Calculated properties

CoS₃TlU [Cmcm], 300 K / DFT (r2SCAN) / 50% thermal conductivity accumulation frequency at 100 nm grain size 71 cm^-1 / 90% thermal conductivity accumulation frequency at 100 nm grain size 118 cm^-1